Simulation summary

compound  space group  method  result
CsCl-type ScPt  -  r2SCAN meta-GGA  conventional cell volume (2 atoms) 35.62 Å³
TaNb2Co3Ge2Si  Amm2, no. 38  SevenNet-l3i5 (machine-learned potential)  volume of the conventional unit cell 253.0 Å³; number of atoms in the cell 18
Cs2AgBr7  I4/mmm, no. 139  DFT (PBEsol)  unit cell volume 697.7 Å³; number of formula units Z 2; volume per atom 34.89 Å³
K2HgZn2SiTe6  C2/c, no. 15  r2SCAN meta-GGA  unit-cell volume 3309 Å³; number of atoms in the cell 96
Y2Co7  R-3m  r2SCAN meta-GGA  volume of the conventional unit cell (hexagonal axes) 776.5 Å³; number of atoms in the cell 54
Ca2Rh3Sb  R-3m  DFT (PBEsol)  unit cell volume (hexagonal axes, 18 atoms) 335.3 Å³
MgMo2O4  Fd-3m, no. 227  r2SCANh  cell volume V (Z = 8) 653.0 Å³; volume per atom 11.66 Å³
ordered InP0.75As0.25  Amm2, no. 38  r2SCAN meta-GGA  unit cell volume (16 atoms) 422.7 Å³
VGeAs  I4mm, no. 107  HSE06 hybrid DFT  volume of the conventional unit cell 85.96 Å³; number of atoms in the cell 6; volume per atom 14.33 Å³
Au3In  P63/mmc, no. 194  r2SCAN+rVV10  unit cell volume 144.9 Å³; number of formula units Z 2
Na2SnGeBr6  R3, no. 146  r2SCAN+rVV10  unit-cell volume (hexagonal axes) 958.5 Å³; number of formula units Z 3
BaCO3  Pnma  PET-OMAD-S (machine-learned potential)  unit-cell volume (Z = 4) 330.1 Å³